cubic iridium antimonide Ir2Sb [Fm-3m]
functional: DFT (PBEsol)
ρ: 15.56 g/cm³
average nearest-neighbour interatomic distance: 2.598 Å
cell length a: 6.001 Å
⟨d⟩ from the Sb site to its 8 NNs: 2.598 Å

hexagonal Gd5Pt3 intermetallic [P63/mcm]
functional: DFT (r2SCAN)
atomic volume: 25 Å3/atom

orthorhombic sodium nickel phosphide Na2NiP2 [Cmcm]
functional: hybrid DFT (HSE06)
calculated VBM–CBM gap: 1.0 eV

orthorhombic scandium molybdenum boride ScMoB3 [Cmcm]
functional: DFT (PBEsol)
atomic volume: 10 Å3/atom

wurtzite ZnO [P63mc]
functional: DFT (r2SCAN)
CBM effective mass: 0.21 mₑ
experiment: electron mass = 0.28 m_e (hexagonal (C6v), single crystal)

orthorhombic strontium gallium selenide SrGa2Se4 [Cccm]
functional: DFT (r2SCAN)
formation enthalpy: -1.2 eV/atom

monoclinic NiFe3O5F [C2]
functional: r²SCAN+U
atomic volume: 10 Å3/atom

orthorhombic rhodium telluride RhTe3 [Pnma]
functional: r²SCAN+D4
ρ: 7.22 g/cm³
decomposition energy (negative if stable): 67 meV/atom
density of states at the Fermi level: 0.34 per eV per atom